{"formula": "Ti₂FePdSb₂", "sg": "I-42d, tetragonal", "xc": "PET-OMAD-S (machine-learned potential)", "conventional cell volume (Z = 4) [Å³]": 428.2, "volume per atom [Å³]": 17.84}
{"formula": "tungsten(IV) oxide (WO₂)", "sg": "Pbcn, orthorhombic", "xc": "HSE06", "volume of the unit cell (12 atoms) [Å³]": 129.7}
{"formula": "HfTl", "sg": "Cmcm, orthorhombic", "xc": "PBEsol", "unit cell volume (Z = 4) [Å³]": 179.1}
{"formula": "Zr₂GaN", "sg": "R-3m, rhombohedral", "xc": "PBEsol", "conventional cell volume (hexagonal axes, 12 atoms) [Å³]": 188.6}
{"formula": "Nb3Sn", "sg": "Pm-3m", "xc": "PET-OMat-S (machine-learned potential)", "volume of the unit cell [Å³]": 76.17, "number of atoms in the cell": 4}
{"formula": "KCaSbI₆", "sg": "P312, trigonal", "xc": "PBEsol", "volume of the unit cell [Å³]": 399.3, "number of formula units Z": 1}
{"formula": "ScIrSn", "sg": "P-62m, hexagonal", "xc": "PBEsol", "volume of the conventional unit cell (9 atoms) [Å³]": 165.5}
{"formula": "HfZrTiO₆", "sg": "P3m1, trigonal", "xc": "MACE-MPA-0 (machine-learned potential)", "cell volume V [Å³]": 95.24, "number of formula units Z": 1, "volume per atom [Å³]": 10.58}
{"formula": "TiV₅Fe₆", "sg": "Cmmm, orthorhombic", "xc": "r2SCAN", "unit cell volume (24 atoms) [Å³]": 307.9}
{"formula": "Fe4PdNi7", "sg": "P-1", "xc": "r2SCAN", "unit cell volume (Z = 1) [Å³]": 137.1}
{"formula": "fcc calcium metal", "sg": "Fm-3m, cubic", "xc": "r2SCANh", "volume of the unit cell (4 atoms) [Å³]": 174.6}
{"formula": "AuZn₂Pb", "sg": "P4/mmm, tetragonal", "xc": "SCAN", "unit cell volume (4 atoms) [Å³]": 77.92, "volume per atom [Å³]": 19.48}
{"formula": "BeAl₂SiN₄", "sg": "Pc, monoclinic", "xc": "r2SCAN", "conventional cell volume [Å³]": 149.6, "number of atoms in the cell": 16, "volume per atom [Å³]": 9.350}
{"formula": "thallium lead triiodide (TlPbI₃)", "sg": "R-3, rhombohedral", "xc": "r2SCAN", "unit-cell volume (hexagonal axes, 30 atoms) [Å³]": 1415}
{"formula": "AcCd2Ga2", "sg": "I4/mmm", "xc": "r2SCAN", "volume of the conventional unit cell [Å³]": 236.0, "number of atoms in the cell": 10, "volume per atom [Å³]": 23.60}
{"formula": "AuGaTe₂", "sg": "I-42m, tetragonal", "xc": "r2SCANh", "volume of the conventional unit cell (Z = 4) [Å³]": 517.6}
{"formula": "beta′-TiNi₂Al", "xc": "LDA", "volume of the unit cell [Å³]": 192.5, "number of atoms in the cell": 16}
{"formula": "BaBi₂Se₆", "sg": "P-31m, trigonal", "xc": "r2SCAN", "volume of the unit cell (Z = 1) [Å³]": 298.5, "volume per atom [Å³]": 33.17}
{"formula": "CdHgSSe", "sg": "R3m, rhombohedral", "xc": "LAK", "volume of the unit cell (hexagonal axes) [Å³]": 348.4, "number of formula units Z": 3, "volume per atom [Å³]": 29.04}
{"formula": "Bf-titanium monoboride", "xc": "r2SCAN", "unit-cell volume [Å³]": 84.64, "number of atoms in the cell": 8}
{"formula": "Ti4WGa3", "sg": "P4/mmm", "xc": "PET-OMat-S (machine-learned potential)", "unit cell volume [Å³]": 127.5, "number of atoms in the cell": 8}
{"formula": "Ba2Ta2O7", "sg": "Imma", "xc": "r2SCAN", "unit-cell volume (44 atoms) [Å³]": 652.1, "volume per atom [Å³]": 14.82}
{"formula": "LiAgHgSnS₃Te", "sg": "P1, triclinic", "xc": "PBEsol", "unit cell volume (Z = 1) [Å³]": 200.2}
{"formula": "Na₂BiSbO₄", "sg": "C2, monoclinic", "xc": "PBE", "unit cell volume [Å³]": 257.2, "number of formula units Z": 2, "volume per atom [Å³]": 16.07}
{"formula": "ScAlN₂", "sg": "P-4m2, tetragonal", "xc": "PET-OMat-S (machine-learned potential)", "cell volume V [Å³]": 50.34, "number of formula units Z": 1}
{"formula": "Pd₂Au₃CuSbSi₃", "sg": "Pm, monoclinic", "xc": "PBEsol", "unit cell volume [Å³]": 166.2, "number of formula units Z": 1, "volume per atom [Å³]": 16.62}
{"formula": "Cr2GeTe3", "sg": "P21/m", "xc": "r2SCAN+rVV10", "cell volume (Z = 12) [Å³]": 1785}
{"formula": "CoNi3Si8", "sg": "Cmmm", "xc": "CHGNet 0.3.0 (machine-learned potential)", "volume of the conventional unit cell (24 atoms) [Å³]": 314.6}
{"formula": "NaTa₂BS₂", "sg": "R3m, rhombohedral", "xc": "r2SCAN", "volume of the unit cell (hexagonal axes) [Å³]": 284.6, "number of atoms in the cell": 18}
{"formula": "NaLaPI", "sg": "P4/mmm, tetragonal", "xc": "PBE", "cell volume (Z = 1) [Å³]": 121.5}
{"formula": "ScHf4N4", "sg": "I4/m", "xc": "HSE06", "conventional cell volume (18 atoms) [Å³]": 231.6}
{"formula": "Sn₂GePb", "sg": "P-6m2, hexagonal", "xc": "SevenNet-0 (machine-learned potential)", "cell volume [Å³]": 282.0, "number of formula units Z": 2}